Ca2HgCdSe4 (space group #121); DFT-r2SCAN; conventional cell volume 514.4 Å³; number of atoms in the cell 16
RbMgAs (space group #129); PET-OMat-S (machine-learned potential); conventional cell volume (Z = 2) 177.7 Å³
LuRuC (space group #131); r2SCAN+rVV10; conventional cell volume 92.04 Å³; number of formula units Z 2
Fe3Rh (space group #221); DFT (LDA) (remark: not the ground state; doubtful); conventional cell volume 42.44 Å³; number of atoms in the cell 4
Na4TiO(PO4)2 (space group Aem2); DFT-r2SCAN; conventional cell volume 824.3 Å³; number of formula units Z 4
CsSrTeCl (space group #123); r2SCAN+rVV10; conventional cell volume (Z = 3) 466.9 Å³
InGaPSb (space group #17); DFT-PBEsol; conventional cell volume (8 atoms) 214.6 Å³
Sc2CaSnO6 (space group #146); rigid-ion Morse (force field); conventional cell volume (hexagonal axes, 30 atoms) 372.6 Å³
LiCu3 (space group #65); DFT-r2SCAN; conventional cell volume (Z = 2) 92.88 Å³
holmium phosphate (space group #141); CHGNet 0.3.0 (machine-learned potential); conventional cell volume (24 atoms) 291.1 Å³; volume per atom 12.13 Å³
Zr3Pt2AuAl3 (space group #189); DFT-PBEsol; conventional cell volume (Z = 1) 159.6 Å³
IrAlGe (space group P4mm); DFT-r2SCAN; conventional cell volume (Z = 1) 48.27 Å³
TiVS2 (space group #162); vdW-DF2; conventional cell volume (12 atoms) 186.3 Å³
Rb2NaLiZn2O4 (space group Cm); AM05; conventional cell volume 307.7 Å³; number of formula units Z 2
Cu2SrGeS4 (space group #121); PET-OMat-S (machine-learned potential); conventional cell volume 334.0 Å³; number of formula units Z 2
BaAlGaPo4 (space group #23); DFT-PBEsol; conventional cell volume 506.1 Å³; number of formula units Z 2
MoPt (space group #51); revPBE+D3; conventional cell volume 58.76 Å³; number of formula units Z 2
Ta3TiV2C6 (space group #99); DFT-PBEsol; conventional cell volume 121.6 Å³; number of formula units Z 1
MoSSe (space group #164); PBE+D3(BJ); conventional cell volume (6 atoms) 110.9 Å³
Tl4Pm3ErS8 (space group #166); r2SCAN+rVV10; conventional cell volume (hexagonal axes, 48 atoms) 1282 Å³
HgZr2O4F2 (space group C2/m); r2SCANh; conventional cell volume (Z = 2) 226.4 Å³; volume per atom 12.58 Å³
Ag3PTe2S2 (space group Pc); PET-OMat-S (machine-learned potential); conventional cell volume (Z = 2) 437.9 Å³
In5AlN6 (space group #157); GFN1-xTB (tight binding); conventional cell volume 197.7 Å³; number of formula units Z 1
K2BiNbO6 (space group #123); DFT-PBEsol; conventional cell volume (10 atoms) 136.5 Å³